With DFT-r2SCAN, we obtain for titanium vanadium carbide (Ti$_2$V$_3$C$_4$) in C2/m an elastic tensor component C$_{44}$ of 155 GPa, an elastic tensor component C$_{55}$ of 149 GPa, an elastic tensor component C$_{66}$ of 170 GPa, an elastic tensor component C$_{15}$ of 6.3 GPa, an elastic tensor component C$_{25}$ of -9.7 GPa and an elastic tensor component C$_{35}$ of 46.3 GPa.
Calculations on magnesium silicide (MgSi$_2$) in R-3m with DFT-r2SCAN yield an elastic tensor component C$_{11}$ of 155 GPa, an elastic tensor component C$_{12}$ of 44.2 GPa, an elastic tensor component C$_{13}$ of 32.3 GPa, an elastic tensor component C$_{33}$ of 114 GPa, an elastic tensor component C$_{44}$ of 28.1 GPa and an elastic tensor component C$_{14}$ of -3.1 GPa.
Calculations on BaSrZn$_3$ intermetallic in Cmcm with r2SCAN+rVV10 yield an elastic tensor component C$_{44}$ of 12.0 GPa, an elastic tensor component C$_{55}$ of 14.2 GPa and an elastic tensor component C$_{66}$ of 11.6 GPa.
Calculations on Sc2Cr2C3 in C2/m with DFT-r2SCAN yield an elastic tensor component C$_{11}$ of 297 GPa, an elastic tensor component C$_{12}$ of 93.3 GPa, an elastic tensor component C$_{13}$ of 109 GPa, an elastic tensor component C$_{22}$ of 315 GPa, an elastic tensor component C$_{23}$ of 104 GPa and an elastic tensor component C$_{33}$ of 322 GPa.
With DFT-r2SCAN, we obtain for titanium iridium oxide (TiIrO$_4$) in Pc an elastic tensor component C$_{46}$ of -37.0 GPa.
Calculations on C$_4$H$_6$ClLiO$_6$ in P-1 with r2SCAN+rVV10 yield an elastic tensor component C$_{11}$ of 26.2 GPa, an elastic tensor component C$_{12}$ of 11.9 GPa, an elastic tensor component C$_{13}$ of 10.5 GPa, an elastic tensor component C$_{22}$ of 25.4 GPa, an elastic tensor component C$_{23}$ of 9.9 GPa and an elastic tensor component C$_{33}$ of 28.2 GPa.
Calculations on sulvanite-type copper tantalum telluride with r2SCAN+rVV10 and r2SCAN yield an elastic tensor component C$_{11}$ of 69.8 GPa, an elastic tensor component C$_{12}$ of 22.2 GPa and an elastic tensor component C$_{44}$ of 25.7 GPa.
With r2SCAN+rVV10, we obtain for scandium bismuth telluride (Sc$_4$Bi$_3$Te) in Cmmm an elastic tensor component C$_{11}$ of 116 GPa, an elastic tensor component C$_{12}$ of 22.2 GPa, an elastic tensor component C$_{13}$ of 61.8 GPa, an elastic tensor component C$_{22}$ of 156 GPa, an elastic tensor component C$_{23}$ of 22.5 GPa and an elastic tensor component C$_{33}$ of 116 GPa.
With DFT-r2SCAN, we obtain for Y$_3$RhPd intermetallic in P-1 an elastic tensor component C$_{24}$ of -6.5 GPa, an elastic tensor component C$_{25}$ of -0.3 GPa, an elastic tensor component C$_{26}$ of -5.7 GPa, an elastic tensor component C$_{34}$ of 7.2 GPa, an elastic tensor component C$_{35}$ of 4.8 GPa and an elastic tensor component C$_{36}$ of 6.1 GPa.
With DFT-r2SCAN, we obtain for barium terbium palladium oxide (BaTb$_2$PdO$_5$) in P4/mbm an elastic tensor component C$_{11}$ of 222 GPa, an elastic tensor component C$_{12}$ of 121 GPa, an elastic tensor component C$_{13}$ of 88.7 GPa, an elastic tensor component C$_{33}$ of 295 GPa, an elastic tensor component C$_{44}$ of 64.9 GPa and an elastic tensor component C$_{66}$ of 83.1 GPa.
Calculations on barium silver copper selenide (BaAgCuSe$_2$) in Cmme with r2SCAN+rVV10 (remark: elastically unstable) yield an elastic tensor component C$_{11}$ of 70.0 GPa, an elastic tensor component C$_{12}$ of 30.4 GPa, an elastic tensor component C$_{13}$ of 35.7 GPa, an elastic tensor component C$_{22}$ of 108 GPa, an elastic tensor component C$_{23}$ of 52.4 GPa and an elastic tensor component C$_{33}$ of 75.7 GPa.
With DFT-r2SCAN, we obtain for Ca2YZn3 in Cmmm an elastic tensor component C$_{11}$ of 91.7 GPa, an elastic tensor component C$_{12}$ of 11.9 GPa, an elastic tensor component C$_{13}$ of 29.5 GPa, an elastic tensor component C$_{22}$ of 91.5 GPa, an elastic tensor component C$_{23}$ of 28.5 GPa and an elastic tensor component C$_{33}$ of 77.5 GPa.
With DFT-r2SCAN, we obtain for Sc$_6$RuIr$_5$ intermetallic in Cmmm an elastic tensor component C$_{44}$ of 86.5 GPa, an elastic tensor component C$_{55}$ of 86.6 GPa and an elastic tensor component C$_{66}$ of 88.3 GPa.
Calculations on Ba2Eu3Cu2Mn2O12 in I4/mmm with r2SCAN+U yield an elastic tensor component C$_{11}$ of 271 GPa, an elastic tensor component C$_{12}$ of 115 GPa, an elastic tensor component C$_{13}$ of 78.6 GPa, an elastic tensor component C$_{33}$ of 183 GPa, an elastic tensor component C$_{44}$ of 68.2 GPa and an elastic tensor component C$_{66}$ of 98.5 GPa.
With DFT-r2SCAN, we obtain for PrPdIn intermetallic in P-62m an elastic tensor component C$_{11}$ of 114 GPa, an elastic tensor component C$_{12}$ of 63.7 GPa, an elastic tensor component C$_{13}$ of 77.8 GPa, an elastic tensor component C$_{33}$ of 96.9 GPa and an elastic tensor component C$_{44}$ of 40.7 GPa.
Calculations on monoclinic MnZnLa$_2$O$_6$ with r2SCAN+U yield an elastic tensor component C$_{46}$ of -0.1 GPa.
Calculations on sodium iron vanadium oxide (NaFe$_3$V$_3$O$_{12}$) in P1 with r2SCAN+U yield an elastic tensor component C$_{45}$ of -0.9 GPa, an elastic tensor component C$_{46}$ of -1.2 GPa and an elastic tensor component C$_{56}$ of 5.6 GPa.
With r2SCAN+rVV10, we obtain for SrYAgTe3 in P21/m an elastic tensor component C$_{46}$ of -0.3 GPa.
Calculations on rubidium technetium sulfide (Rb$_4$Tc$_6$S$_{13}$) in C2/c with DFT-r2SCAN yield an elastic tensor component C$_{11}$ of 38.1 GPa, an elastic tensor component C$_{12}$ of 22.9 GPa, an elastic tensor component C$_{13}$ of 21.2 GPa, an elastic tensor component C$_{22}$ of 53.0 GPa, an elastic tensor component C$_{23}$ of 13.8 GPa and an elastic tensor component C$_{33}$ of 53.7 GPa.
Calculations on yttrium rhenium carbide (Y$_2$ReC$_2$) in Pnma with DFT-r2SCAN yield an elastic tensor component C$_{11}$ of 246 GPa, an elastic tensor component C$_{12}$ of 57.8 GPa, an elastic tensor component C$_{13}$ of 76.6 GPa, an elastic tensor component C$_{22}$ of 285 GPa, an elastic tensor component C$_{23}$ of 66.6 GPa and an elastic tensor component C$_{33}$ of 216 GPa.
With r2SCAN+rVV10, we obtain for Ba5As4 in Cmce an elastic tensor component C$_{44}$ of 15.8 GPa, an elastic tensor component C$_{55}$ of 22.1 GPa and an elastic tensor component C$_{66}$ of 10.3 GPa.
Calculations on CuGe2As3 in Cc with DFT-r2SCAN yield an elastic tensor component C$_{44}$ of 35.4 GPa, an elastic tensor component C$_{55}$ of 35.9 GPa, an elastic tensor component C$_{66}$ of 47.2 GPa, an elastic tensor component C$_{15}$ of 11.2 GPa, an elastic tensor component C$_{25}$ of -11.0 GPa and an elastic tensor component C$_{35}$ of 0.0 GPa.
With DFT-r2SCAN, we obtain for strontium phosphide (SrP$_2$) in P2$_1$/c an elastic tensor component C$_{44}$ of 25.3 GPa, an elastic tensor component C$_{55}$ of 28.2 GPa, an elastic tensor component C$_{66}$ of 32.7 GPa, an elastic tensor component C$_{15}$ of 7.2 GPa, an elastic tensor component C$_{25}$ of 0.3 GPa and an elastic tensor component C$_{35}$ of -2.9 GPa.
Calculations on ScZrZnAl intermetallic in P4mm with DFT-r2SCAN yield an elastic tensor component C$_{11}$ of 129 GPa, an elastic tensor component C$_{12}$ of 78.6 GPa, an elastic tensor component C$_{13}$ of 85.3 GPa, an elastic tensor component C$_{33}$ of 116 GPa, an elastic tensor component C$_{44}$ of 92.1 GPa and an elastic tensor component C$_{66}$ of 79.6 GPa.
With DFT-r2SCAN, we obtain for Rb$_4$B$_9$S$_9$ in P-1 an elastic tensor component C$_{45}$ of -2.0 GPa, an elastic tensor component C$_{46}$ of 0.7 GPa and an elastic tensor component C$_{56}$ of -0.7 GPa.
Calculations on Ba$_4$ZnGa intermetallic in P4/mmm with r2SCAN+rVV10 yield an elastic tensor component C$_{11}$ of 36.2 GPa, an elastic tensor component C$_{12}$ of 11.2 GPa, an elastic tensor component C$_{13}$ of 7.9 GPa, an elastic tensor component C$_{33}$ of 22.9 GPa, an elastic tensor component C$_{44}$ of 7.5 GPa and an elastic tensor component C$_{66}$ of 15.4 GPa.
With DFT-r2SCAN, we obtain for Pd$_3$PtIn$_2$ intermetallic in Cmmm an elastic tensor component C$_{44}$ of 30.3 GPa, an elastic tensor component C$_{55}$ of 76.7 GPa and an elastic tensor component C$_{66}$ of 70.1 GPa.
Calculations on SrScPd2Al4 in Amm2 with DFT-r2SCAN yield an elastic tensor component C$_{11}$ of 123 GPa, an elastic tensor component C$_{12}$ of 80.4 GPa, an elastic tensor component C$_{13}$ of 39.9 GPa, an elastic tensor component C$_{22}$ of 157 GPa, an elastic tensor component C$_{23}$ of 61.0 GPa and an elastic tensor component C$_{33}$ of 75.5 GPa.
Calculations on gold titanium fluoride (AuTiF$_6$) in P-1 with r2SCAN+U+rVV10 yield an elastic tensor component C$_{11}$ of 67.2 GPa, an elastic tensor component C$_{12}$ of 15.4 GPa, an elastic tensor component C$_{13}$ of 32.4 GPa, an elastic tensor component C$_{22}$ of 40.1 GPa, an elastic tensor component C$_{23}$ of 21.8 GPa and an elastic tensor component C$_{33}$ of 52.2 GPa.
Calculations on NbWAl$_6$ intermetallic in P4/mmm with DFT-r2SCAN yield an elastic tensor component C$_{11}$ of 230 GPa, an elastic tensor component C$_{12}$ of 138 GPa, an elastic tensor component C$_{13}$ of 72.9 GPa, an elastic tensor component C$_{33}$ of 295 GPa, an elastic tensor component C$_{44}$ of 114 GPa and an elastic tensor component C$_{66}$ of 150 GPa.
With DFT-r2SCAN, we obtain for CdBeSe2 in Pna21 an elastic tensor component C$_{44}$ of 26.8 GPa, an elastic tensor component C$_{55}$ of 23.4 GPa and an elastic tensor component C$_{66}$ of 30.3 GPa.
With DFT-r2SCAN, we obtain for calcium rhodium iridium germanide (Ca$_2$Rh$_3$IrGe$_4$) in P-4m2 an elastic tensor component C$_{11}$ of 216 GPa, an elastic tensor component C$_{12}$ of 89.5 GPa, an elastic tensor component C$_{13}$ of 69.5 GPa, an elastic tensor component C$_{33}$ of 171 GPa, an elastic tensor component C$_{44}$ of 58.3 GPa and an elastic tensor component C$_{66}$ of 95.0 GPa.